DFT results

At the r2SCAN+rVV10 level, C<sub>3</sub>H<sub>8</sub>N<sub>4</sub>O<sub>2</sub> (space group P2<sub>1</sub>/c) shows a modulus of rigidity (G) of 6.3 GPa, a Young's modulus of 16.6 GPa, a ν of 0.31, a theoretical density of 1.55 g/cm3, a hydrostatic bulk modulus of 13.8 GPa and an A<sub>U</sub> of 3.1. According to r2SCAN meta-GGA, TiV<sub>4</sub>Ga (space group Cmmm) has a modulus of rigidity (G) of 67.5 GPa, a Young's modulus of 172 GPa, a ν of 0.27, a theoretical density of 6.12 g/cm3, a hydrostatic bulk modulus of 125 GPa and an A<sub>U</sub> of 0.21. In the lab, K2BaCr2O8 (R-3m) shows a density of 3.63 g/cm³ (hexagonal, 298 K). At the r2SCAN meta-GGA level, K<sub>2</sub>BaCr<sub>2</sub>O<sub>8</sub> (space group R-3m) shows a modulus of rigidity (G) of 20.2 GPa, a Young's modulus of 52.5 GPa, a ν of 0.30, a theoretical density of 3.68 g/cm3, a hydrostatic bulk modulus of 43.3 GPa and an A<sub>U</sub> of 0.21. According to r2SCAN meta-GGA, Zr<sub>2</sub>NiGe<sub>2</sub> (space group C2/m) has a modulus of rigidity (G) of 82.9 GPa, a Young's modulus of 210 GPa, a ν of 0.27, a theoretical density of 7.62 g/cm3, a hydrostatic bulk modulus of 151 GPa and an A<sub>U</sub> of 0.32. According to r2SCAN+U, CuNiAuO<sub>4</sub> (space group Imma) has a modulus of rigidity (G) of 45.4 GPa, a Young's modulus of 125 GPa, a ν of 0.37, a theoretical density of 8.16 g/cm3, a hydrostatic bulk modulus of 162 GPa and an A<sub>U</sub> of 0.27. According to r2SCAN meta-GGA, RbZnPO<sub>4</sub> (space group P2<sub>1</sub>) has a modulus of rigidity (G) of 20.2 GPa, a Young's modulus of 52.1 GPa, a ν of 0.29, a theoretical density of 3.81 g/cm3, a hydrostatic bulk modulus of 39.8 GPa and an A<sub>U</sub> of 0.78. According to r2SCAN meta-GGA, Zr6OS (space group R-3) has a modulus of rigidity (G) of 49.5 GPa, a Young's modulus of 131 GPa, a ν of 0.32, a theoretical density of 6.22 g/cm3, a hydrostatic bulk modulus of 122 GPa and an A<sub>U</sub> of 1.4. According to r2SCAN meta-GGA, Ta<sub>3</sub>MnRu<sub>4</sub> (space group P4/mmm) has a modulus of rigidity (G) of 105 GPa and a Young's modulus of 277 GPa. According to r2SCAN meta-GGA, Y<sub>2</sub>AuGa<sub>3</sub> (space group P3m1) has a modulus of rigidity (G) of 53.4 GPa, a Young's modulus of 133 GPa, a ν of 0.24, a theoretical density of 7.79 g/cm3, a hydrostatic bulk modulus of 83.6 GPa and an A<sub>U</sub> of 0.35. At the r2SCAN meta-GGA level, YMgSn2 (space group I-42m) shows a modulus of rigidity (G) of 41.9 GPa, a Young's modulus of 103 GPa, a ν of 0.23, a theoretical density of 5.82 g/cm3, a hydrostatic bulk modulus of 63.0 GPa and an A<sub>U</sub> of 0.16. At the r2SCAN meta-GGA level, ZrAl3-type Pd<sub>3</sub>In shows a modulus of rigidity (G) of 53.6 GPa, a Young's modulus of 145 GPa, a ν of 0.35, a theoretical density of 11.3 g/cm3, a hydrostatic bulk modulus of 162 GPa and an A<sub>U</sub> of 1.1. According to r2SCAN meta-GGA, Zr<sub>5</sub>O<sub>2</sub>N (space group C2/c) has a modulus of rigidity (G) of 110 GPa, a Young's modulus of 275 GPa, a ν of 0.25, a theoretical density of 6.94 g/cm3, a hydrostatic bulk modulus of 183 GPa and an A<sub>U</sub> of 0.03. According to r2SCAN meta-GGA, Ti<sub>5</sub>C<sub>4</sub>H (space group I4/m) has a modulus of rigidity (G) of 161 GPa and a Young's modulus of 388 GPa. According to r2SCAN meta-GGA, Y<sub>5</sub>Cu<sub>4</sub>Ga (space group P4/mmm) has a modulus of rigidity (G) of 36.7 GPa, a Young's modulus of 94.4 GPa, a ν of 0.29, a theoretical density of 6.02 g/cm3, a hydrostatic bulk modulus of 73.8 GPa and an A<sub>U</sub> of 0.04. At the r2SCAN meta-GGA level, Ca<sub>4</sub>Pd (space group I4/mmm) shows a modulus of rigidity (G) of 14 GPa and a Young's modulus of 34 GPa. According to r2SCAN meta-GGA, TbNiIn<sub>2</sub> (space group Cmcm) has a modulus of rigidity (G) of 45.1 GPa, a Young's modulus of 116 GPa, a ν of 0.28, a theoretical density of 9.01 g/cm3, a hydrostatic bulk modulus of 89.1 GPa and an A<sub>U</sub> of 0.90. At the r2SCAN meta-GGA level, YFe<sub>2</sub>In (space group Pmma) shows a modulus of rigidity (G) of 47.0 GPa, a Young's modulus of 119 GPa, a ν of 0.27, a theoretical density of 6.96 g/cm3, a hydrostatic bulk modulus of 84.0 GPa and an A<sub>U</sub> of 0.91. According to r2SCAN meta-GGA, Th3Au4 (space group R-3) has a modulus of rigidity (G) of 20.6 GPa, a Young's modulus of 58.1 GPa, a ν of 0.41, a theoretical density of 14.3 g/cm3, a hydrostatic bulk modulus of 108 GPa and an A<sub>U</sub> of 0.26. According to r2SCAN+rVV10, FeV<sub>3</sub>S<sub>4</sub>Cl<sub>4</sub> (space group Cc) has a modulus of rigidity (G) of 18 GPa and a Young's modulus of 45 GPa. According to r2SCAN meta-GGA, Hf2CuGa3 (space group R-3m) has a modulus of rigidity (G) of 89 GPa and a Young's modulus of 220 GPa. At the r2SCAN+U level, ZnMnGeO4 (space group Pnma) shows a modulus of rigidity (G) of 48 GPa and a Young's modulus of 127 GPa. According to r2SCAN meta-GGA, double perovskite NaBa<sub>2</sub>OsO<sub>6</sub> has a modulus of rigidity (G) of 49.4 GPa, a Young's modulus of 126 GPa, a ν of 0.28, a theoretical density of 6.84 g/cm3, a hydrostatic bulk modulus of 94.2 GPa and an A<sub>U</sub> of 0.01. At the r2SCAN meta-GGA level, InZr<sub>4</sub>N<sub>2</sub>S (space group P-6m2) shows a modulus of rigidity (G) of 85.7 GPa, a Young's modulus of 217 GPa, a ν of 0.27, a theoretical density of 6.89 g/cm3, a hydrostatic bulk modulus of 156 GPa and an A<sub>U</sub> of 0.14. According to r2SCAN meta-GGA, MgSc4Al6O16 (space group C2) has a modulus of rigidity (G) of 87 GPa and a Young's modulus of 224 GPa. At the r2SCAN meta-GGA level, BaCu<sub>2</sub>P<sub>2</sub> (space group I4/mmm) shows a modulus of rigidity (G) of 37.8 GPa, a Young's modulus of 96.4 GPa, a ν of 0.28, a theoretical density of 5.63 g/cm3, a hydrostatic bulk modulus of 70.6 GPa and an A<sub>U</sub> of 1.2. According to r2SCAN meta-GGA, NbMnFe (space group Imma) has a modulus of rigidity (G) of 95.1 GPa, a Young's modulus of 235 GPa, a ν of 0.23, a theoretical density of 8.17 g/cm3, a hydrostatic bulk modulus of 147 GPa and an A<sub>U</sub> of 0.06. At the r2SCAN meta-GGA level, SmPtAs (space group P6<sub>3</sub>/mmc) shows a modulus of rigidity (G) of 51.3 GPa, a Young's modulus of 135 GPa, a ν of 0.31, a theoretical density of 11.1 g/cm3, a hydrostatic bulk modulus of 114 GPa and an A<sub>U</sub> of 0.25. At the r2SCAN meta-GGA level, Ca<sub>2</sub>Cu<sub>3</sub>Zn<sub>4</sub>Al (space group P-4m2) shows a modulus of rigidity (G) of 15.5 GPa, a Young's modulus of 43.0 GPa, a ν of 0.39, a theoretical density of 5.25 g/cm3, a hydrostatic bulk modulus of 60.0 GPa and an A<sub>U</sub> of 6.7. According to r2SCAN meta-GGA, ScAlCO (space group P6<sub>3</sub>mc) has a modulus of rigidity (G) of 128 GPa, a Young's modulus of 312 GPa, a ν of 0.22, a theoretical density of 3.58 g/cm3, a hydrostatic bulk modulus of 185 GPa and an A<sub>U</sub> of 0.04. At the r2SCAN meta-GGA level, ScSnF5 (space group Immm) shows a modulus of rigidity (G) of 21.6 GPa, a Young's modulus of 58.6 GPa, a ν of 0.36, a theoretical density of 3.55 g/cm3, a hydrostatic bulk modulus of 65.7 GPa and an A<sub>U</sub> of 13. According to r2SCAN meta-GGA, YSc<sub>2</sub>PtAu<sub>2</sub>In<sub>3</sub> (space group Amm2) has a modulus of rigidity (G) of 42.8 GPa, a Young's modulus of 113 GPa, a ν of 0.32, a theoretical density of 9.82 g/cm3, a hydrostatic bulk modulus of 102 GPa and an A<sub>U</sub> of 1.7. At the r2SCAN meta-GGA level, Rb8Ag2WS8 (space group C2) shows a modulus of rigidity (G) of 5 GPa and a Young's modulus of 13 GPa.